When CdNa2Te2 (P3m1) is calculated with PET-OMAD-S (machine-learned potential), the min. optical phonon freq. at Γ (imag. as negative) is 51.06 cm-1.

We ran r2SCAN+D3(BJ) on MoCl6 (P-31m) (pressurized to 2 GPa) and found that its min. optical phonon freq. at Γ (imag. as negative) is 93.65 cm-1.

We ran PET-MAD-S 1.6 (machine-learned potential) on In2AuCuS4 (I-4) and found that its min. optical phonon freq. at Γ (imag. as negative) is -41.58 cm-1.

We ran DFT-PBEsol on NiRuSrO6 (P312) and found that its min. optical phonon freq. at Γ (imag. as negative) is 119.1 cm-1.

We ran DFT-r2SCAN on LuY3Ba4O10 (Cm) and found that its min. optical phonon freq. at Γ (imag. as negative) is 63.85 cm-1, its average ε∞ is 3.726 and its directionally averaged long-wavelength refractive index is 1.930.

We ran DFT-r2SCAN on Al2CaO4 (P21/m) (+1.6% biaxial strain parallel to (001)) and found that its min. optical phonon freq. at Γ (imag. as negative) is 145.5 cm-1.

We ran DFT-HSE06 on Ni3Sn (P63/mmc) (-1.2% uniaxial strain along [1-100]) and found that its min. optical phonon freq. at Γ (imag. as negative) is 102.0 cm-1.

We ran DFT-PBEsol on AlPtLaSi2 (I4mm) and found that its min. optical phonon freq. at Γ (imag. as negative) is 78.21 cm-1, its phonon-limited basal-plane resistivity at room temperature is 27.06 uOhm cm, its c-axis resistivity due to electron-phonon scattering at room temperature is 44.75 uOhm cm, its electron-phonon mass enhancement parameter λ is 0.647 and its electron mean free path at room temperature is 5.953 nm.

We ran rVV10 on hexagonal GaTe (P63/mmc) (uniaxial [1-100] strain of -1.2%) and found that its min. optical phonon freq. at Γ (imag. as negative) is 16.62 cm-1.

We ran DFT-PBEsol on SnIn2S (I-42d) (+2.25% strain along [110], no Poisson relaxation) and found that its min. optical phonon freq. at Γ (imag. as negative) is 38.86 cm-1.

We ran EAM (force field) on PtTiCu2 (Cmmm) (remark: doubtful: it relaxed to a cell whose proportions differ from the given one's by over 8%) and found that its min. optical phonon freq. at Γ (imag. as negative) is 21.16 cm-1.

We ran PET-OMat-S (machine-learned potential) on Mg3CdPbO6 (R3m) and found that its min. optical phonon freq. at Γ (imag. as negative) is 44.61 cm-1.

We ran PET-OMAD-S+D3(BJ) (machine-learned potential) on HgHCl (P1) and found that its min. optical phonon freq. at Γ (imag. as negative) is 16.76 cm-1.

When Cs2Na2Cd2Te3Se (C2) is calculated with DFT-r2SCAN, the min. optical phonon freq. at Γ (imag. as negative) is 36.24 cm-1, the average ε∞ is 5.121 and the directionally averaged long-wavelength refractive index is 2.263.

We ran PET-OMat-S (machine-learned potential) on CoZrTiSi2 (C2/m) and found that its min. optical phonon freq. at Γ (imag. as negative) is 125.9 cm-1.

When SnFBr (C2/m) (pressurized to 8 GPa) is calculated with rVV10, the min. optical phonon freq. at Γ (imag. as negative) is 54.76 cm-1.